DFT results

Task: estimate the r²SCAN result for neutral Ta on the Ti site (next to 8 Al and 4 Ti) in Al5TaTi4 (space group P2/m) (30-atom cell, from the pure elements).
Answer: formation energy E_f 0.29 eV

Task: estimate the r2SCAN+rVV10 with HSE06 band edges result for a Pb vacancy in rock salt lead telluride (space group Fm-3m) (in the growth that favours it most) (remark: further charges may be stable).
Answer: ΔEf(q = +4) with the Fermi energy at the VBM 1.29 eV, ΔEf(q = +3) with the Fermi energy at the VBM 1.13 eV, ΔEf(q = +2) with the Fermi energy at the VBM 0.89 eV, ΔEf(q = +1) with the Fermi energy at the VBM 1.50 eV and ΔEf(q = -2) with the Fermi energy at the VBM 1.23 eV

Task: estimate the r²SCAN result for CrIr2 (space group Pnma) (remark: The state that began with all its spins parallel has moments of quite other sizes, and lies 108 meV per spin above this order in r2SCAN, which is far less than in the model. So its spins don't follow the model, and none of these values can be relied on).
Answer: molecular-field ordering temperature 740 K, Curie–Weiss temperature -1090 K and magnon bandwidth 309 meV

Task: estimate the GGA-PBEsol result for a Cl dopant on a Se site in PdCu2GeSe4 (space group I-42m) (1 in 16).
Answer: electronic density of states near the Fermi level (within about 0.4 eV) 0.481 states/eV per atom

Task: estimate the r2SCAN+U result for Mg3Fe2O5 (space group P-1).
Answer: magnetization M 0.00 μB per atom

Task: estimate the MACE-MPA-0+D3(BJ) (machine-learned potential) result for MoWSSe3 (space group P2/m).
Answer: lowest zone-centre optic mode frequency (negative when imaginary) 19.36 cm-1

Task: estimate the r²SCAN result for Ti9ScN9 (space group P-1).
Answer: calculated energy band gap 0.00 eV

Task: estimate the r2SCAN+U result for Ni3Se4O10Cl2 (space group C2/m).
Answer: hole effective mass mh* at 4° from the (001) normal 1.4 m_0, effective mass of holes at 4° to the a-axis 1.8 m_0 and hole effective mass along [010] 2.3 m_0

Q: What does r²SCAN give for Rb2C2O4 (space group P21/c)?
A: The energy above the convex hull is 31 meV/atom, the crystal binding energy relative to isolated atoms is 5.17 eV/atom and the ρ_calc is 3.21 g cm⁻³.

Q: What does r²SCAN give for Ti3O4 (space group I4/mmm)?
A: The shear modulus is 119 GPa and the Young's modulus is 306 GPa.

Q: What does r²SCAN give for triiron silicide (space group I4/mmm)?
A: The absorptive part of the interband relative permittivity at 0.5 eV is 49, the absorptive part of the interband relative permittivity at 0.75 eV is 57, the absorptive part of the interband relative permittivity at 1 eV is 58, the absorptive part of the interband relative permittivity at 1.25 eV is 45, the absorptive part of the interband relative permittivity at 1.5 eV is 33 and the absorptive part of the interband relative permittivity at 2 eV is 25.

Q: What does r²SCAN give for ThB2O5 (space group C2/c) (at 300 K)?
A: The ω at 50% κph accumulation is 46 cm-1.

Task: estimate the r²SCAN result for CsC6 (space group P63/mmc).
Answer: daylight transmission at 10 nm thickness 94 %, width of the hyperbolic frequency range 0.86 eV and average interband ε₂ between 800 and 2500 nm 1.3

Q: What does rVV10 give for neutral Ga on the Se site (site 3 of 3) in ordered GaSe0.75S0.25 (space group P-6m2) (48-atom cell, from the pure elements)?
A: The formation energy E_f is 2.75 eV.

Task: estimate the GGA-PBEsol result for CdYCsCl6 (space group P312) (on the lattice of CsScCdCl6) (remark: doubtful).
Answer: hole conductivity effective mass (directional harmonic mean) 4.224 m_0

Task: estimate the r²SCAN result for RuMg2H6 (space group Fm-3m).
Answer: average volume per atom 8.0 Å³ per atom